Simulation summary

hexagonal Ga₃Tb [P6₃/mmc]; DFT-r2SCAN; Drude plasma frequency 4.6 eV; RMS Fermi speed 0.79 ×10⁶ m/s; logarithmic average phonon frequency ω_log 14 meV; Allen–Dynes root-mean-square phonon frequency ω_2 16 meV; λ⟨(ħω)²⟩ 92 meV²; median phonon energy weighted by α²F(ω)/ω 15 meV
cubic BSc₃Sn [Pm3̄m]; PBEsol + SOC; Drude plasma frequency 1.6 eV; RMS Fermi speed 0.26 ×10⁶ m/s; logarithmic average phonon frequency ω_log 27 meV; Allen–Dynes root-mean-square phonon frequency ω_2 39 meV; λ⟨(ħω)²⟩ 240 meV²; median phonon energy weighted by α²F(ω)/ω 21 meV
Y2PdCuGa4 [Amm2]; DFT-r2SCAN; a-axis plasma energy 2.7 eV; Drude plasma frequency along b 3.6 eV; c-axis plasma frequency 3.6 eV
hexagonal AsPtY [P6₃/mmc]; DFT-r2SCAN; Drude plasma frequency 3.0 eV; RMS Fermi speed 0.54 ×10⁶ m/s; logarithmic average phonon frequency ω_log 10 meV; Allen–Dynes root-mean-square phonon frequency ω_2 13 meV; λ⟨(ħω)²⟩ 57 meV²; median phonon energy weighted by α²F(ω)/ω 11 meV